1. TeSe2 (space group R-3m), interstitial Te: HSE06 (remark: further charges may be stable) transition level (4+/3+) above Ev 0.39 eV, transition level (4+/3+) below Ec 0.02 eV, triple donor level (3+/2+) above Ev 0.41 eV, triple donor level (3+/2+) below Ec 0.00 eV, double donor level (2+/1+) above Ev 0.41 eV, double donor level (2+/1+) below Ec 0.00 eV
2. BiGaIn2S6 (space group No. 11), magnesium atom occupying an indium lattice site (MgIn), 2e site (0.24, 0.25, 0.78): r2SCAN+rVV10 with HSE06 band edges (remark: further charges may be stable) acceptor level (0/1-) above Ev 0.38 eV, acceptor level (0/1-) below Ec 2.34 eV
3. Cd3O5Si (space group No. 129), chlorine atom occupying an oxygen lattice site (ClO), 2c site (0.25, 0.25, 0.89): r2SCAN with HSE06 band edges (remark: further charges may be stable; Its formation energy is below zero at every Fermi level, so either the crystal takes up this defect in bulk, or a competing phase that would limit it isn't listed) donor level (1+/0) above Ev 2.50 eV, donor level (1+/0) below Ec 0.02 eV
4. alpha-Ge, iron at a substitutional site (FeGe): r2SCAN with HSE06 band edges (remark: further charges may be stable) acceptor level (0/1-) above Ev 0.23 eV, acceptor level (0/1-) below Ec 0.53 eV, double acceptor level (1-/2-) above Ev 0.67 eV, double acceptor level (1-/2-) below Ec 0.10 eV; vs observed: Ge (Fd-3m): defect level above the valence band = 0.34 eV (for Fe, acceptor, lower of two levels), defect level below the conduction band = 0.27 eV (for Fe, acceptor), defect level above the valence band = 0.34 eV (for Fe, double acceptor, first ionisation level), defect level below the conduction band = 0.27 eV (for Fe, second level of double acceptor)
5. BaAgSb (space group P63/mmc), Sn on Sb's site: HSE06 acceptor level (0/1-) above Ev 0.00 eV, acceptor level (0/1-) below Ec 0.51 eV
6. CaGa2O4 (space group No. 14), lanthanum atom occupying a calcium lattice site (LaCa), 4e site (-0.0, 0.21, 0.13): r2SCAN with HSE06 band edges donor level (1+/0) above Ev 4.83 eV, donor level (1+/0) below Ec 0.05 eV
7. MgO5Se2 (space group No. 60), copper atom occupying a magnesium lattice site (CuMg): r2SCAN with HSE06 band edges (remark: further charges may be stable) donor level (1+/0) above Ev 0.66 eV, donor level (1+/0) below Ec 3.73 eV, acceptor level (0/1-) above Ev 2.71 eV, acceptor level (0/1-) below Ec 1.68 eV
8. clinoenstatite (MgSiO3) (space group P21/c), O vacancy, site 4e at 0.39 0.22 0.51: HSE06 (remark: further charges may be stable) transition level (2+/0) above Ev 3.24 eV, transition level (2+/0) below Ec 3.50 eV, acceptor level (0/1-) above Ev 6.60 eV, acceptor level (0/1-) below Ec 0.13 eV
9. zinc-blende Si0.5Ge0.5, vacancy on the germanium sublattice complexed with a tin atom occupying a germanium lattice site (VGe–SnGe), ordered alloy: r2SCAN (remark: Sn_Ge–v_Ge(0) can rearrange into a lower defect; Sn_Ge–v_Ge(-1) can rearrange into a lower defect) acceptor level (0/1-) above Ev 0.32 eV
10. GeInO3 (space group No. 162), hydrogen interstitial (H(i)): HSE06 donor level (1+/0) above Ev 2.69 eV, donor level (1+/0) below Ec 0.05 eV
11. wolframite-type O4ScTa, scandium on the tantalum site (ScTa): r2SCAN with HSE06 band edges (remark: further charges may be stable) triple donor level (3+/2+) above Ev 0.55 eV, triple donor level (3+/2+) below Ec 5.25 eV, transition level (2+/1-) above Ev 0.93 eV, transition level (2+/1-) below Ec 4.88 eV, double acceptor level (1-/2-) above Ev 1.52 eV, double acceptor level (1-/2-) below Ec 4.28 eV
12. BaHgSe2 (space group Pmc21), Li on Hg's site, site 2b at 0.5 0.14 0.51: HSE06 transition level (1+/1-) above Ev 0.49 eV, transition level (1+/1-) below Ec 1.07 eV
13. Cu2MgSiSe4 (space group Pmn21), F on Se's site, site 4b at 0.23 0.84 0.87: HSE06 transition level (1+/1-) above Ev 1.32 eV, transition level (1+/1-) below Ec 0.85 eV
14. Mo2O9SbY (space group No. 15), vacancy on the oxygen sublattice (VO), 8f (0.08, 0.01, 0.9): HSE06 double donor level (2+/1+) above Ev 2.35 eV, double donor level (2+/1+) below Ec 1.88 eV, donor level (1+/0) above Ev 3.58 eV, donor level (1+/0) below Ec 0.65 eV, acceptor level (0/1-) above Ev 3.84 eV, acceptor level (0/1-) below Ec 0.38 eV
15. InS (space group Pnnm), S vacancy: DD-RSH-CAM transition level (2+/0) above Ev 1.32 eV, transition level (2+/0) below Ec 1.08 eV, acceptor level (0/1-) above Ev 1.91 eV, acceptor level (0/1-) below Ec 0.50 eV, double acceptor level (1-/2-) above Ev 2.09 eV, double acceptor level (1-/2-) below Ec 0.32 eV
16. B3 MgTe, scandium atom occupying a magnesium lattice site (ScMg): r2SCAN+rVV10 with HSE06 band edges donor level (1+/0) above Ev 2.46 eV, donor level (1+/0) below Ec 0.87 eV
17. m-O2Zr, lanthanum atom occupying a zirconium lattice site complexed with a hafnium atom occupying a zirconium lattice site (LaZr–HfZr): r2SCAN (remark: the host may rearrange around Hf_Zr–La_Zr(+1)) donor level (1+/0) above Ev -0.14 eV
18. AsNa3 (space group No. 194), praseodymium atom occupying a sodium lattice site (PrNa), Wyckoff position 4f (1/3, 2/3, 0.58): HSE06 (remark: further charges may be stable; 4f levels left out) double donor level (2+/1+) above Ev 0.70 eV, double donor level (2+/1+) below Ec 0.04 eV, donor level (1+/0) above Ev 0.74 eV, donor level (1+/0) below Ec 0.00 eV
19. ordered Hf0.5Zr0.5O2 (space group No. 7), tantalum atom occupying a hafnium lattice site (TaHf), ordered alloy: PBE0 (remark: some electrons of Ta_Hf(-3) may be the host's own; some electrons of Ta_Hf(-4) may be the host's own) transition level (3-/4-) above Ev 5.83 eV
20. ordered Mg0.8Cd0.2S (space group No. 119), aluminum atom occupying a magnesium lattice site (AlMg), 4e site (0, 0, 0.4): HSE06 donor level (1+/0) above Ev 3.65 eV, donor level (1+/0) below Ec 0.09 eV
21. NaBaP3O9 (space group P212121), interstitial Na: DD-RSH-CAM (remark: further charges may be stable) donor level (1+/0) above Ev 8.46 eV, donor level (1+/0) below Ec 1.97 eV
22. ordered AgAlTe0.5Se1.5 (space group No. 5), iron atom occupying an aluminum lattice site (FeAl): DD-RSH-CAM acceptor level (0/1-) above Ev 0.87 eV, acceptor level (0/1-) below Ec 1.84 eV
23. wolframite-type MgMoO4 (space group No. 13), molybdenum on the magnesium site (MoMg): r2SCAN with HSE06 band edges triple donor level (3+/2+) above Ev 2.33 eV, triple donor level (3+/2+) below Ec 1.62 eV, double donor level (2+/1+) above Ev 2.86 eV, double donor level (2+/1+) below Ec 1.09 eV, donor level (1+/0) above Ev 3.86 eV, donor level (1+/0) below Ec 0.08 eV
24. stannite Ag2CdS4Sn, strontium atom occupying a silver lattice site (SrAg): r2SCAN+rVV10 with HSE06 band edges donor level (1+/0) above Ev 1.29 eV, donor level (1+/0) below Ec 0.02 eV
25. amorphous Ta2O5, Sc on Ta's site, mean over sites: HSE06 (remark: this method failed its lab check; a learned potential made the glass) acceptor level (0/1-) above Ev 2.20 eV, acceptor level (0/1-) below Ec 2.69 eV, double acceptor level (1-/2-) above Ev 1.34 eV, double acceptor level (1-/2-) below Ec 3.54 eV, transition level (0/2-) above Ev 1.77 eV, transition level (0/2-) below Ec 3.12 eV
26. ordered ZnSe0.5S0.5 (space group No. 160), vacancy on the zinc sublattice (VZn), 3a position with (x, y, z) = (0, 0, 0.49): r2SCAN with HSE06 band edges double acceptor level (1-/2-) above Ev 0.95 eV, double acceptor level (1-/2-) below Ec 1.66 eV
27. 4H-SiC (space group P63mc), O on C's site next to O on C's site: HSE06 (remark: O_C–O_C(+4) may not be converged) transition level (4+/2+) above Ev 0.63 eV, transition level (4+/2+) below Ec 2.51 eV
28. I2K2ORb2 (space group No. 139), hydrogen interstitial (H(i)): r2SCAN+rVV10 with HSE06 band edges (remark: further charges may be stable) transition level (1+/1-) above Ev 2.22 eV, transition level (1+/1-) below Ec 0.22 eV
29. Cd2H2O6S (space group No. 15), chlorine atom occupying an oxygen lattice site (ClO), 8f (0.18, 0.13, 0.8): DD-RSH-CAM transition level (1+/1-) above Ev 5.64 eV, transition level (1+/1-) below Ec 1.28 eV
30. ferroelectric orthorhombic HfO2, oxygen–hafnium divacancy (VO–VHf): HSE06 triple acceptor level (2-/3-) above Ev 5.13 eV, triple acceptor level (2-/3-) below Ec 0.95 eV
31. rhombohedral AgInS2 (space group No. 166), Er atom occupying an Ag lattice site: r2SCAN with HSE06 band edges (remark: further charges may be stable; 4f levels left out) double donor level (2+/1+) above Ev 0.87 eV, double donor level (2+/1+) below Ec 0.04 eV, donor level (1+/0) above Ev 0.90 eV, donor level (1+/0) below Ec 0.01 eV
32. tetragonal Al2S3, nitrogen atom occupying a sulfur lattice site (NS), 16h position, fractional coordinates 0, 0.01, 0.75: r2SCAN with HSE06 band edges (remark: further charges may be stable) acceptor level (0/1-) above Ev 0.74 eV, acceptor level (0/1-) below Ec 1.85 eV